{"formula": "Sn2InK", "sg": "P212121", "xc": "r²SCAN", "calculated density [g/cm3]": 5.07, "decomposition energy (negative if stable) [meV per atom]": -2, "E_coh [eV per atom]": 2.70}
{"formula": "ReFeO4", "sg": "I41md", "xc": "r²SCAN+U", "calculated density [g/cm3]": 7.87, "decomposition energy (negative if stable) [meV per atom]": 52, "electronic DOS g(EF) [per eV per atom]": 0.16}
{"formula": "RbVN2", "sg": "Cmce", "xc": "r²SCAN", "calculated density [g/cm3]": 3.68, "decomposition energy (negative if stable) [meV per atom]": 18, "E_coh [eV per atom]": 4.68}
{"formula": "PbMgO2", "sg": "P4mm", "case": "freestanding sheet, thickness of 2 layers", "xc": "rev-vdW-DF2", "cleavage energy [J/m²]": 0.20}